compound, space group, method, remark, K/G, longitudinal wave velocity [km/s], transverse acoustic velocity [km/s], average sound velocity [km/s], Debye temp. [K], minimum lattice thermal conductivity [W/mK]
MgTiIrAl, F-43m, DFT (r2SCAN), -, 2.01, 5.76, 3.15, 3.51, 424, 1.1
triclinic C36H44, "P-1, triclinic", r2SCAN+rVV10, -, 2.05, 4.34, 2.36, 2.63, 393, 1.3
monoclinic C3H9Cl4SSb, "C2/c, monoclinic", r2SCAN+rVV10, -, 2.19, 3.21, 1.71, 1.91, 235, 0.63
tetragonal AlRh4, "I4/m, tetragonal", DFT (r2SCAN), "metallic, and in good metals electrons carry most of the heat", 2.21, 6.11, 3.24, 3.62, 451, 1.2
tetragonal Ir2BaAsP, "I4mm, tetragonal", DFT (r2SCAN), "metallic, and in good metals electrons carry most of the heat", 1.95, 4.12, 2.28, 2.54, 275, 0.64
BaIr2Ga2, Fddd, DFT (r2SCAN), "metallic, and in good metals electrons carry most of the heat", 2.67, 3.72, 1.86, 2.08, 223, 0.53
monoclinic Al12InMg16, "Cm, monoclinic", DFT (r2SCAN), "metallic, and in good metals electrons carry most of the heat", 2.15, 6.06, 3.25, 3.63, 399, 0.95
tetragonal SnPd2Zr2, "P4/mbm, tetragonal", DFT (r2SCAN), "metallic, and in good metals electrons carry most of the heat", 2.96, 4.84, 2.34, 2.63, 291, 0.74
YPdCu4, P-6m2, DFT (r2SCAN), "metallic, and in good metals electrons carry most of the heat", 2.84, 4.82, 2.36, 2.65, 318, 0.86
ZrRh5Ga4, P4/mmm, DFT (r2SCAN), "metallic, and in good metals electrons carry most of the heat", 2.52, 5.52, 2.81, 3.15, 386, 1.1
rhombohedral RhEuSr3O6, "R-3c, rhombohedral", DFT (r2SCAN), -, 1.83, 5.56, 3.13, 3.48, 426, 1.1
orthorhombic Au2Sc7Te2, "Imm2, orthorhombic", DFT (r2SCAN), "metallic, and in good metals electrons carry most of the heat", 2.00, 4.57, 2.50, 2.79, 292, 0.66
orthorhombic AuLa2Ca, "Cmcm, orthorhombic", DFT (r2SCAN), "metallic, and in good metals electrons carry most of the heat", 2.33, 2.73, 1.43, 1.59, 148, 0.30
CoNi5, C2/m, DFT (r2SCAN), "metallic, and in good metals electrons carry most of the heat", 2.06, 6.27, 3.41, 3.80, 516, 1.5
triclinic Mg(AsF6)2 (magnesium hexafluoroarsenate), "P-1, triclinic", r2SCAN+rVV10, -, 1.31, 3.77, 2.32, 2.56, 335, 0.91
rhombohedral Fe7Mn2Hf3, "R-3m, rhombohedral", DFT (r2SCAN), "metallic, and in good metals electrons carry most of the heat", 1.65, 4.86, 2.82, 3.13, 385, 1.0